Mo$_{2}$V$_{2}$Nb (space group R$\bar{3}$m) / r²SCAN / reflectivity at 450 nm: 57 % / reflectivity at 550 nm: 61 % / reflectivity at 633 nm: 63 % / reflectivity at 650 nm: 63 %
AgCoSe4 (space group P2/m) / r²SCAN / reflectivity at 450 nm: 44 % / reflectivity at 550 nm: 46 % / reflectivity at 633 nm: 54 % / reflectivity at 650 nm: 55 %
GaZn$_{4}$Zr$_{5}$ (space group P4/mmm) / r²SCAN / reflectivity at 450 nm: 54 % / reflectivity at 550 nm: 57 % / reflectivity at 633 nm: 55 % / reflectivity at 650 nm: 54 %
TlLi$_{3}$ (space group Fm$\bar{3}$m) / r²SCAN / reflectivity at 450 nm: 35 % / reflectivity at 550 nm: 77 % / reflectivity at 633 nm: 88 % / reflectivity at 650 nm: 88 %